Simulation summary

* monoclinic RbNaTiO3 (space group C2/c, monoclinic), evaluated at temperature T = 300 K: r2SCAN median mean free path of heat carriers 9.0 nm, median velocity of the phonons responsible for heat conduction 2.8 km/s, median relaxation time of heat-carrying phonons 4.2 ps
* Li2MoO3(TeO3) (space group P21/c), at 300 K: r2SCAN median mean free path of heat carriers 20 nm, median velocity of the phonons responsible for heat conduction 2.5 km/s, median relaxation time of heat-carrying phonons 6.9 ps
* ZnPSeS2 (space group C2/m), at 300 K: r²SCAN+rVV10 median mean free path of heat carriers 25 nm, median velocity of the phonons responsible for heat conduction 2.5 km/s, median relaxation time of heat-carrying phonons 8.8 ps
* wadeite-type K2TiSi3O9, evaluated at temperature T = 300 K: r2SCAN median mean free path of heat carriers 2.6 nm, median velocity of the phonons responsible for heat conduction 2.8 km/s, median relaxation time of heat-carrying phonons 1.3 ps
* orthorhombic NiAl3 (nickel trialuminide) (space group Pnma, orthorhombic), evaluated at temperature T = 600 K: r2SCAN median mean free path of heat carriers 12 nm, median velocity of the phonons responsible for heat conduction 3.8 km/s, median relaxation time of heat-carrying phonons 3.2 ps
* orthorhombic Ho2SiO4S (space group Pbcm, orthorhombic), evaluated at temperature T = 300 K: r2SCAN median mean free path of heat carriers 20 nm, median velocity of the phonons responsible for heat conduction 2.4 km/s, median relaxation time of heat-carrying phonons 8.8 ps
* Ba2ZrTiO6 (space group Fm-3m), at 300 K: r2SCAN median mean free path of heat carriers 6.1 nm, median velocity of the phonons responsible for heat conduction 3.4 km/s, median relaxation time of heat-carrying phonons 2.6 ps
* Ba3Cu2O5 (space group Immm), at 300 K: r2SCAN median mean free path of heat carriers 27 nm, median velocity of the phonons responsible for heat conduction 2.6 km/s, median relaxation time of heat-carrying phonons 10 ps
* tetragonal CaHI (calcium hydride iodide) (space group P4/nmm, tetragonal), evaluated at temperature T = 300 K: r²SCAN+rVV10 median mean free path of heat carriers 37 nm, median velocity of the phonons responsible for heat conduction 2.1 km/s, median relaxation time of heat-carrying phonons 16 ps
* NiCoFeO4 (space group Imma), at 300 K: r²SCAN+U median mean free path of heat carriers 160 nm, median velocity of the phonons responsible for heat conduction 3.9 km/s, median relaxation time of heat-carrying phonons 37 ps
* monoclinic Ba2GeTe2Se2 (space group P21/m, monoclinic), evaluated at temperature T = 300 K: r²SCAN+rVV10 median mean free path of heat carriers 17 nm, median velocity of the phonons responsible for heat conduction 1.5 km/s, median relaxation time of heat-carrying phonons 9.7 ps
* rhombohedral MgS (magnesium monosulfide) (space group R3m, rhombohedral), evaluated at temperature T = 300 K: r2SCAN median mean free path of heat carriers 63 nm, median velocity of the phonons responsible for heat conduction 3.2 km/s, median relaxation time of heat-carrying phonons 17 ps